When trigonal Ta₂B in P3̄m1 is calculated with r2SCAN meta-GGA, the lowest zone-center optical phonon frequency (negative if imaginary) is 122.9 1/cm. We ran GGA-PBEsol on InBiNi2O6 in R3 and found that its lowest zone-center optical phonon frequency (negative if imaginary) is 113.7 1/cm. When hcp Hf in P63/mmc (+2.25% shear strain between [1-100] and [11-20]) is calculated with r2SCAN meta-GGA, the lowest zone-center optical phonon frequency (negative if imaginary) is 86.94 1/cm. We ran GGA-PBE on α-Zr in P6₃/mmc and found that its lowest zone-center optical phonon frequency (negative if imaginary) is 72.35 1/cm. When cubic HgF₂ is calculated with GGA-PBE, the lowest zone-center optical phonon frequency (negative if imaginary) is 171.6 1/cm. We ran GGA-PBEsol on 3R-AlCuO₂ ((0001) plane strained biaxially by -1%) and found that its lowest zone-center optical phonon frequency (negative if imaginary) is 152.9 1/cm, its κ_l,avg (300 K) is 69.88 W/m·K, its κ_L (⊥ c, 300 K) is 65.56 W/m·K and its average lattice thermal conductivity of the isotopically pure crystal at room temperature is 70.91 W/m·K. Experimentally, unstrained AlCuO2 (delafossite, R-3m) has a thermal conductivity of 3.5 W/(m K) (298 K, bulk material) and a thermal conductivity of 3.5 W/(m K) (298 K). When tetragonal AlRhRuTa in P4mm is calculated with GGA-PBEsol, the lowest zone-center optical phonon frequency (negative if imaginary) is 127.9 1/cm. When tetragonal LiKSe in P4/nmm ((110) plane strained biaxially by +1.5%) is calculated with GGA-PBEsol, the lowest zone-center optical phonon frequency (negative if imaginary) is 89.02 1/cm, the κ_l,avg (300 K) is 3.082 W/m·K, the κ_L (⊥ c, 300 K) is 3.758 W/m·K, the κ_ph ∥ c at room temperature is 1.731 W/m·K and the average lattice thermal conductivity of the isotopically pure crystal at room temperature is 3.235 W/m·K. When rhombohedral TaZrGe₂ in R3̄m is calculated with PET-OMAD-S (machine-learned potential), the lowest zone-center optical phonon frequency (negative if imaginary) is 120.2 1/cm. When hexagonal Ru₃Rh in P6̄m2 is calculated with GGA-PBEsol, the lowest zone-center optical phonon frequency (negative if imaginary) is 129.1 1/cm, the ρ_ph(300 K) in the ab plane is 7.568 μΩ-cm, the c-axis electron-phonon resistivity at room temperature is 10.46 μΩ-cm, the λ is 0.408 and the average distance an electron travels between collisions at room temperature is 7.401 nm. We ran SevenNet-0 (machine-learned potential) on Mg2Ni3B in R-3m and found that its lowest zone-center optical phonon frequency (negative if imaginary) is 42.60 1/cm. When tetragonal AlNb₂Ti in P4/mmm is calculated with GGA-PBEsol, the lowest zone-center optical phonon frequency (negative if imaginary) is 148.5 1/cm. We ran PET-OMat-S (machine-learned potential) on tetragonal AlLiGe in I4₁md and found that its lowest zone-center optical phonon frequency (negative if imaginary) is 37.92 1/cm. When tetragonal TaSiC₂ in P4̄m2 is calculated with GGA-PBEsol, the lowest zone-center optical phonon frequency (negative if imaginary) is 82.69 1/cm. When tetragonal CuAlTi₂ in P4mm is calculated with GGA-PBEsol, the lowest zone-center optical phonon frequency (negative if imaginary) is 156.1 1/cm, the ρ_ph(300 K) in the ab plane is 54.55 μΩ-cm, the c-axis electron-phonon resistivity at room temperature is 68.38 μΩ-cm, the λ is 0.661 and the average distance an electron travels between collisions at room temperature is 2.853 nm. When NaTl-type GaLi ((001) plane strained biaxially by -3%) is calculated with GGA-PBEsol, the lowest zone-center optical phonon frequency (negative if imaginary) is 173.3 1/cm, the ρ_ph(300 K) in the ab plane is 39.32 μΩ-cm, the c-axis electron-phonon resistivity at room temperature is 33.41 μΩ-cm and the λ is 0.404.